1. intermetallic CaZr2Pd9 (space group P4/mmm, No. 123), neutral palladium vacancy (site 3 of 4), 24 atoms per supercell: r²SCAN mean outward shift of the defect site's first shell of neighbours -0.034 Å, largest shift of a host atom 0.060 Å
2. intermetallic Ag5Cu (space group P4/mmm, No. 123), neutral silver vacancy (site 3 of 3), 24 atoms per supercell: r²SCAN mean outward shift of the defect site's first shell of neighbours -0.081 Å, largest shift of a host atom 0.201 Å